Calculated properties

TaVSe$_5$ (I4mm) by PET-OMat-S (machine-learned potential) → volume of the conventional unit cell (14 atoms) 532.1 Å³
Ba$_2$BiAcO$_6$ (C2/m) by r2SCAN → unit-cell volume (Z = 2) 353.8 Å³, volume per atom 17.69 Å³
BaPtAg$_3$ (I4mm) by r2SCAN → conventional cell volume 232.8 Å³, number of formula units Z 2
GdScCu2O2Te2 (P4mm) by MACE-MPA-0 (machine-learned potential) → cell volume (8 atoms) 146.3 Å³
Hf5GeN8 (R-3m) by PBE → conventional cell volume (hexagonal axes, 42 atoms) 547.1 Å³
IrRh$_3$ (Pm$\bar{3}$m) by PBEsol → unit-cell volume (Z = 1) 54.51 Å³
C$_{21}$H$_{16}$O (P$\bar{1}$) by r²SCAN+rVV10 → unit cell volume (Z = 2) 706.8 Å³, volume per atom 9.300 Å³
Fe$_5$Ni (P4/mmm) by r2SCAN (remark: not the ground state) → volume of the conventional unit cell 70.45 Å³, number of formula units Z 1
ZrMo2O8 (C2/m) by r²SCAN+rVV10 → unit cell volume (22 atoms) 313.9 Å³
BaCaTiSnO$_6$ (I$\bar{4}$) by PBEsol → volume of the conventional unit cell (Z = 2) 251.7 Å³
NaLiZnS2 (P3m1) by PET-OMat-S (machine-learned potential) → unit cell volume (Z = 1) 93.73 Å³
FePdH$_2$ (P$\bar{4}$m2) by r2SCAN → unit cell volume (Z = 1) 35.16 Å³
Rb$_4$PtPdF$_{12}$ (R$\bar{3}$m) by rev-vdW-DF2 → volume of the conventional unit cell (hexagonal axes, Z = 3) 944.1 Å³, volume per atom 17.48 Å³
Ga2Al3P5 (R3m) by PET-OMat-S+D3(BJ) (machine-learned potential) → conventional cell volume (hexagonal axes) 606.7 Å³, number of formula units Z 3
chalcopyrite AgGaSe$_2$ (I$\bar{4}$2d) by r²SCAN+D3 → volume of the unit cell (Z = 4) 391.2 Å³, volume per atom 24.45 Å³
NaAlS2 (R3m) by PET-MAD-S 1.6 (machine-learned potential) → cell volume (hexagonal axes) 218.0 Å³, number of formula units Z 3
TaWCrC (P$\bar{6}$m2) by LDA → cell volume V 201.0 Å³, number of formula units Z 4
InB$_4$N$_5$ (I$\bar{4}$m2) by r2SCAN → unit cell volume (20 atoms) 147.4 Å³
Cu3As (Pm-3m) by PBEsol → volume of the conventional unit cell 91.41 Å³, number of atoms in the cell 4
PtCuGa4 (P4/mmm) by SevenNet-l3i5 (machine-learned potential) → cell volume 104.3 Å³, number of atoms in the cell 6
TiAg$_3$ (Fm$\bar{3}$m) by r2SCAN → cell volume (16 atoms) 271.2 Å³
Cs$_2$ZrSe$_3$ (Cmcm) by r2SCAN → volume of the conventional unit cell 912.2 Å³, number of formula units Z 4
D019 Ti$_3$Al by MACE-MPA-0 (machine-learned potential) → unit cell volume 132.8 Å³, number of formula units Z 2
SrGe4O9 (P321) by HSE06 → volume of the unit cell 537.2 Å³, number of atoms in the cell 42